Computed values

Within r2SCAN, CsAgPtF6 in P312, trigonal is found to have a cell volume of 190.0 Å³, a number of formula units Z of 1 and a volume per atom of 21.11 Å³.

Within r²SCAN+D3(BJ), GeSi3O8 in P3, trigonal is found to have a cell volume of 191.0 Å³, a number of atoms in the cell of 12 and a volume per atom of 15.92 Å³.

In2GaSb2Bi in Imm2, orthorhombic was studied in PBEsol, where its cell volume (Z = 2) equals 404.0 Å³.

Ti3S2Te4 in P3m1, trigonal was studied in LDA, where its cell volume equals 203.5 Å³ and its number of formula units Z equals 1.

Within PET-MAD-S 1.6 (machine-learned potential), Cd3B2Pb3C2 in P-6m2, hexagonal is found to have a cell volume of 194.5 Å³, a number of atoms in the cell of 10 and a volume per atom of 19.45 Å³.

Within r2SCAN, Au2CuSn in R3m is found to have a cell volume (hexagonal axes, 12 atoms) of 227.1 Å³.

LiCd2GaTe4 in I-4, tetragonal was studied in PBEsol, where its cell volume (16 atoms) equals 504.5 Å³.

Within PBEsol, Li2TaO2 in P-3m1, trigonal is found to have a cell volume of 44.82 Å³ and a number of formula units Z of 1.

Within r2SCAN, Y6Al2CN in P4/mmm, tetragonal is found to have a cell volume of 225.0 Å³, a number of atoms in the cell of 10 and a volume per atom of 22.50 Å³.

La2Sb in I4/mmm, tetragonal was studied in PET-OMat-S (machine-learned potential), where its cell volume (Z = 4) equals 395.1 Å³ and its volume per atom equals 32.93 Å³.

Within PBEsol, BiSbSi2O7 in C2 is found to have a cell volume of 298.3 Å³ and a number of atoms in the cell of 22.

GaInAl2O6 in P-3m1, trigonal was studied in LDA, where its cell volume (10 atoms) equals 99.71 Å³ and its volume per atom equals 9.971 Å³.

LiWS2 in P21/m, monoclinic was studied in r2SCAN, where its cell volume (8 atoms) equals 122.8 Å³.

YScInN3 in Imm2, orthorhombic was studied in PBEsol, where its cell volume (12 atoms) equals 152.6 Å³.

Within r2SCAN, TiV2O7 in Pa-3, cubic is found to have a cell volume of 629.2 Å³, a number of formula units Z of 4 and a volume per atom of 15.73 Å³.

Within MACE-MPA-0+D3(BJ) (machine-learned potential), In3AlAs2Sb2 in P3m1 is found to have a cell volume of 239.4 Å³ and a number of formula units Z of 1.